Simulation summary

r2SCAN+U, scaled to measurement run on Zn3Sb2O3F6 (I-43m) finished: Eem(Mn²⁺) from r²SCAN+U = 2.49 eV
r2SCAN+U, scaled to measurement run on CaC2S2O6F6 (R-3) finished: Eem(Mn²⁺) from r²SCAN+U = 2.05 eV
r2SCAN+U, scaled to measurement run on CTGS (TaGa3Ca3Si2O14) finished: Eem(Mn²⁺) from r²SCAN+U = 2.11 eV
r2SCAN+U, scaled to measurement run on Cd2SiS4 (I-4) finished: Eem(Mn²⁺) from r²SCAN+U = 2.06 eV
r2SCAN+U, scaled to measurement run on TiZn2GeN4 (I-4) finished: Eem(Mn²⁺) from r²SCAN+U = 2.15 eV
r2SCAN+U, scaled to measurement run on Ba3MgTa2O9 (P-3m1) finished: Eem(Mn²⁺) from r²SCAN+U = 1.77 eV
r2SCAN+U, scaled to measurement run on Al2Mg25O28 (R-3m) finished: Eem(Mn²⁺) from r²SCAN+U = 1.92 eV
r2SCAN+U, scaled to measurement run on Zn2MgTeSe2 (I-4m2) finished: Eem(Mn²⁺) from r²SCAN+U = 2.28 eV